Simulation summary

When ilmenite-type ZnSiO3 (R-3) is calculated with PBEsol, the lowest optical phonon at the zone centre (negative if imaginary) is 143.2 cm⁻¹, the mean lattice thermal conductivity at 300 K is 12.00 W/(m K), the lattice thermal conductivity across the c axis at 300 K is 13.81 W/(m K), the lattice thermal conductivity along the c axis at 300 K is 8.359 W/(m K) and the mean lattice thermal conductivity at 300 K with a single isotope of each element is 12.26 W/(m K).
When cubic LiKSeO4 (F-43m, cubic) is calculated with PBEsol, the lowest optical phonon at the zone centre (negative if imaginary) is -126.8 cm⁻¹, the mean electronic relative permittivity is 2.234, the long-wavelength refractive index (mean over directions) is 1.495 and the birefringence (extraordinary less ordinary index) is 0.000.
As measured, NaK2AlF6 (Fm-3m) has a refractive index of 1.376 (elpasolite, at 589 nm). When NaK2AlF6 (Fm-3m) is calculated with PBEsol, the lowest optical phonon at the zone centre (negative if imaginary) is 39.68 cm⁻¹, the mean electronic relative permittivity is 2.024, the long-wavelength refractive index (mean over directions) is 1.423 and the birefringence (extraordinary less ordinary index) is 0.000.
When alpha-krypton(II) fluoride (pressurized to 2 GPa) is calculated with rVV10, the lowest optical phonon at the zone centre (negative if imaginary) is 168.1 cm⁻¹.
When rhombohedral HgCd3MgTe5 (R3m, rhombohedral) is calculated with PBEsol, the lowest optical phonon at the zone centre (negative if imaginary) is 18.54 cm⁻¹, the mean lattice thermal conductivity at 300 K is 2.201 W/(m K), the lattice thermal conductivity across the c axis at 300 K is 2.528 W/(m K) and the mean lattice thermal conductivity at 300 K with a single isotope of each element is 2.228 W/(m K).
We ran r²SCAN on rhombohedral Na3TeO3F3 (R3, rhombohedral) (pressurized to 12 GPa) and found that its lowest optical phonon at the zone centre (negative if imaginary) is 152.9 cm⁻¹.
We ran r²SCAN+rVV10 on rhombohedral GeBi2SeTe3 (R3m, rhombohedral) and found that its lowest optical phonon at the zone centre (negative if imaginary) is 32.14 cm⁻¹.
When rhombohedral Al3In2P3Sb2 (R3m, rhombohedral) (lattice fixed to that of Ga2Al3P3Sb2) is calculated with r²SCAN, the lowest optical phonon at the zone centre (negative if imaginary) is 21.99 cm⁻¹.
When unstrained MgSe (rock salt, Fm-3m) is measured, the refractive index is 2.44 (at 589 nm). When unstrained MgSe (rock-salt, Fm-3m) is measured, the electronic permittivity is 5.95. We ran r²SCAN+D3(BJ) on rock-salt MgSe (Fm-3m) (+2.4% uniaxial strain along [001]) and found that its lowest optical phonon at the zone centre (negative if imaginary) is 143.4 cm⁻¹, its mean electronic relative permittivity is 5.754, its long-wavelength refractive index (mean over directions) is 2.399 and its birefringence (extraordinary less ordinary index) is 0.016.
When L12 Pd3Pt (-3% biaxial strain in (001), no Poisson relaxation) is calculated with PBEsol, the lowest optical phonon at the zone centre (negative if imaginary) is 153.4 cm⁻¹.
When rhombohedral AlGa3BAs5 (R3m, rhombohedral) is calculated with r²SCAN, the lowest optical phonon at the zone centre (negative if imaginary) is 49.53 cm⁻¹.
We ran r²SCAN+D4 on cubic InLaF6 (Fm-3m, cubic) ((001) in-plane biaxial strain of +2%) and found that its lowest optical phonon at the zone centre (negative if imaginary) is 46.96 cm⁻¹, its mean electronic relative permittivity is 1.951, its long-wavelength refractive index (mean over directions) is 1.397 and its birefringence (extraordinary less ordinary index) is -0.001.
We ran PET-OMat-S (machine-learned potential) on rhombohedral In2LaKBr6 (R3, rhombohedral) and found that its lowest optical phonon at the zone centre (negative if imaginary) is 31.81 cm⁻¹.
We ran r²SCAN on tetragonal PdCaGeSi2 (I4mm, tetragonal) and found that its lowest optical phonon at the zone centre (negative if imaginary) is 94.34 cm⁻¹.
When orthorhombic InIr2Y2 (Immm, orthorhombic) (+3% biaxial strain in (100), no Poisson relaxation) is calculated with PBEsol, the lowest optical phonon at the zone centre (negative if imaginary) is 75.62 cm⁻¹.
When monoclinic Lu3YC2F4 (Cm, monoclinic) is calculated with r²SCAN, the lowest optical phonon at the zone centre (negative if imaginary) is 96.31 cm⁻¹, the mean electronic relative permittivity is 5.791 and the long-wavelength refractive index (mean over directions) is 2.406.